Computed values

Ni3Co4Ga in P4/mmm was studied in BEEF-vdW (remark: another spin order may be lower), where its magnetic moment equals 7.66 μB/formula unit.